{"formula": "LiDyF4", "sg": "I41/a", "xc": "DFT-r2SCAN", "remark": "4f moments left out", "net moment [μB per formula unit]": 0.00}
{"formula": "CaVSiO₅", "sg": "No. 14", "xc": "DFT-HSE06", "magnetic moment [μB per formula unit]": 0.00}
{"formula": "Lu₂Hf₂BS₃", "sg": "No. 194", "xc": "DFT-PBE", "total magnetic moment per formula unit [μB]": 0.00}
{"formula": "VTe", "sg": "No. 63", "xc": "HSE12s", "magnetic moment per formula unit [μB]": 0.00}
{"formula": "V5FeIr4", "sg": "P4/mmm", "xc": "DFT-r2SCAN", "magnetic moment [μB per formula unit]": 0.05}
{"formula": "UBi2", "sg": "P4/nmm", "xc": "PBEsol+SOC", "remark": "not the ground state", "net magnetic moment per formula unit [μB]": 1.53}
{"formula": "MnTiF₆", "sg": "No. 2", "xc": "BLYP", "total magnetic moment [μB/formula unit]": 0.00}
{"formula": "Sc₅In₄Ga", "sg": "No. 123", "xc": "DFT-r2SCAN", "magnetic moment [μB per formula unit]": 0.00}
{"formula": "Sr₁₁Ca₃", "sg": "No. 71", "xc": "DFT-r2SCAN", "magnetic moment per formula unit [μB]": 0.00}
{"formula": "MnZnO₂", "sg": "No. 156", "xc": "PBE+U", "remark": "not the ground state", "magnetic moment per formula unit [μB]": 4.99}
{"formula": "Dy₂BiO₂", "sg": "No. 139", "xc": "DFT-HSE06", "remark": "another spin order may be lower", "magnetic moment [μB/formula unit]": 10.2}
{"formula": "L10 FeNi", "sg": "No. 123", "xc": "DFT-PBE", "total spin moment per formula unit [μB]": 3.33}